PtAuPb<sub>2</sub> (R-3m, rhombohedral) by DFT-HSE06 -> calculated VBM–CBM gap 0.00 eV